First-principles data

* Mn2WSi in Fm-3m, No. 225: r2SCAN density of states at the Fermi level 0.25 per eV per atom
* Ca5LaMg4 in P4/mmm, No. 123: r2SCAN density of states at the Fermi level 0.84 per eV per atom
* Pt3Ga2Sb in Cmcm: r2SCAN density of states at the Fermi level 0.39 per eV per atom
* BaCuAmS3 in Cmcm, No. 63: r2SCAN density of states at the Fermi level 0.44 per eV per atom
* NbMoNi14 in P4/mmm, No. 123: r2SCAN density of states at the Fermi level 1.00 per eV per atom
* LaPtCuSn2 in I-4m2, No. 119: r2SCAN density of states at the Fermi level 0.38 per eV per atom
* TlCoMnSe3 in P21/m: r2SCAN density of states at the Fermi level 0.16 per eV per atom
* ScZn2Si2 in C2/m: r2SCAN density of states at the Fermi level 0.24 per eV per atom
* Y3As2P in P-3m1: r2SCAN density of states at the Fermi level 0.077 per eV per atom
* Ca4Ag2Sn in R-3m, No. 166: r2SCAN density of states at the Fermi level 0.28 per eV per atom
* Eu3Mg5Si5 in Pnma, No. 62: r2SCAN density of states at the Fermi level 0.14 per eV per atom
* KRu2O6 in P-31m: r2SCAN density of states at the Fermi level 0.19 per eV per atom
* SrNi2AsN in Cmcm, No. 63: r2SCAN density of states at the Fermi level 0.45 per eV per atom
* La5Ir2Cu in I4/mcm, No. 140: r2SCAN density of states at the Fermi level 1.13 per eV per atom
* TaNb2B2 in P4/mbm, No. 127: r2SCAN density of states at the Fermi level 0.26 per eV per atom
* Co5Ni4 in I4/mmm, No. 139: r2SCAN density of states at the Fermi level 0.87 per eV per atom
* PdPtAuSn in I-4m2: r2SCAN density of states at the Fermi level 0.52 per eV per atom
* Pd8SiTe2 in C2/m, No. 12: r2SCAN density of states at the Fermi level 0.34 per eV per atom
* K6InS4 in P63mc, No. 186: r2SCAN+rVV10 density of states at the Fermi level 0.12 per eV per atom
* Ti6VSb2 in P-62m, No. 189: r2SCAN density of states at the Fermi level 0.79 per eV per atom
* Ca2TaIr3 in P63/mmc, No. 194: r2SCAN density of states at the Fermi level 0.51 per eV per atom
* Ca2Pt4AgGe3 in P-4m2, No. 115: r2SCAN density of states at the Fermi level 0.49 per eV per atom
* TmNiGe3 in Cmmm, No. 65: r2SCAN density of states at the Fermi level 0.24 per eV per atom
* Sr8Sb5Te in I-4, No. 82: r2SCAN+rVV10 density of states at the Fermi level 0.53 per eV per atom
* Sc3TiCo2 in Cmcm, No. 63: r2SCAN density of states at the Fermi level 0.66 per eV per atom
* TaPdAu4 in C2/m: r2SCAN density of states at the Fermi level 0.50 per eV per atom
* Na4Bi3MnSe8 in R-3m, No. 166: r2SCAN+rVV10 density of states at the Fermi level 0.23 per eV per atom
* Ba4MnPa3O12 in Im-3m, No. 229: r2SCAN density of states at the Fermi level 0.65 per eV per atom
* GaCr5Se8 in F-43m, No. 216: r2SCAN density of states at the Fermi level 0.048 per eV per atom
* Sr5Al5Bi in P-6m2, No. 187: r2SCAN density of states at the Fermi level 0.093 per eV per atom
* CaPt in P63/mmc, No. 194: r2SCAN density of states at the Fermi level 0.31 per eV per atom
* Ca2Cu6Sb5 in I4/mmm, No. 139: r2SCAN density of states at the Fermi level 0.21 per eV per atom